First-principles data

- Fr2LiAmCl6 (space group Fm-3m): r2SCAN+rVV10 volumetric mass density 5.12 g/cm3
- ZrTiTa2Mo6 (space group Amm2): r²SCAN volumetric mass density 10.74 g/cm3, average nearest-neighbor distance ⟨d_NN⟩ 2.717 Å, lattice constant a 3.201 Å, b lattice parameter 4.637 Å, c-axis lattice parameter 22.44 Å, avg. distance from Ti to its 8 NNs 2.809 Å
- Bi2Mg8O11 (space group P2): r2SCAN+U volumetric mass density 5.47 g/cm3, ΔE vs. competing phases 37 meV/atom
- AlZr4N3 (space group P63/mmc), no spin: r²SCAN volumetric mass density 6.34 g/cm3, atomisation energy per atom 6.67 eV atom⁻¹, DOS at the Fermi level 0.244 per eV per atom
- Co-Nb-Fe glass (14 at.% Nb and 13 at.% Fe, balance Co): r²SCAN (remark: a learned potential made the glass) gravimetric density 8.731 g/cm3, mean coordination number 12.669, mean nearest-neighbour bond distance 2.589 Å, E_form 0.080 eV atom⁻¹
- ScAlSiO5 (space group Pnma): r²SCAN volumetric mass density 3.13 g/cm3, atomisation energy per atom 6.66 eV atom⁻¹
- WMn2B4 (space group Immm): r²SCAN volumetric mass density 9.37 g/cm3, atomisation energy per atom 5.99 eV atom⁻¹, DOS at the Fermi level 0.30 per eV per atom
- C6H4BO2Br (space group C2/c): r²SCAN volumetric mass density 1.86 g/cm3, ΔE vs. competing phases 234 meV/atom, atomisation energy per atom 5.30 eV atom⁻¹